DFT results

compound, space group, functional, result
CaYIr, C2/m, DFT (r2SCAN), real relative permittivity (n² − k²) at 633 nm 0.36; dielectric loss factor ε″ at 633 nm wavelength 16
monoclinic zinc phosphorus triselenide, "C2/m, monoclinic", r²SCAN+rVV10, G 17.9 GPa; elastic modulus 45.4 GPa; transverse contraction ratio 0.26; ρ 4.82 g cm⁻³; hydrostatic bulk modulus 25.7 GPa; universal anisotropy 4.8
cubic MgPo4Zn3, "P-43m, cubic", DFT (r2SCAN), atomic volume 33.0 Å³/atom
orthorhombic F6NiPbTl2, "Pmmn, orthorhombic", r²SCAN+U, electron effective mass m* 0.86 mₑ